CoWO₃F₂ in Cmcm, for T = 300 K | r²SCAN+U | size of cubic forces relative to harmonic forces in per cent for classical thermal motion 14 | four-phonon share of heat-carrying phonon scattering in per cent 18 | off-diagonal contribution to lattice thermal conductivity in percent 23
Hg2GeSiP4 in I-4, at 300 K | r²SCAN | size of cubic forces relative to harmonic forces in per cent for classical thermal motion 18 | four-phonon share of heat-carrying phonon scattering in per cent 27 | off-diagonal contribution to lattice thermal conductivity in percent 2
SrP₂O₆ (strontium metaphosphate) in P2₁/c, for T = 300 K | r²SCAN | size of cubic forces relative to harmonic forces in per cent for classical thermal motion 13 | four-phonon share of heat-carrying phonon scattering in per cent 16 | off-diagonal contribution to lattice thermal conductivity in percent 16
Cu4PtO5 in P2/m, at 600 K | r²SCAN | size of cubic forces relative to harmonic forces in per cent for classical thermal motion 23 | four-phonon share of heat-carrying phonon scattering in per cent 14
BaSbF7 in P-1, at 300 K | r²SCAN | size of cubic forces relative to harmonic forces in per cent for classical thermal motion 18 | four-phonon share of heat-carrying phonon scattering in per cent 24 | off-diagonal contribution to lattice thermal conductivity in percent 34
GeTeSe in P1, for T = 300 K | r²SCAN+rVV10 | size of cubic forces relative to harmonic forces in per cent for classical thermal motion 19 | four-phonon share of heat-carrying phonon scattering in per cent 15 | off-diagonal contribution to lattice thermal conductivity in percent 2
Sr₂HfSnO₆ in P2₁/c, for T = 300 K | r²SCAN | size of cubic forces relative to harmonic forces in per cent for classical thermal motion 14 | four-phonon share of heat-carrying phonon scattering in per cent 9 | off-diagonal contribution to lattice thermal conductivity in percent 10
YAP (yttrium orthoaluminate), for T = 600 K | r²SCAN | size of cubic forces relative to harmonic forces in per cent for classical thermal motion 16 | four-phonon share of heat-carrying phonon scattering in per cent 7 | off-diagonal contribution to lattice thermal conductivity in percent 17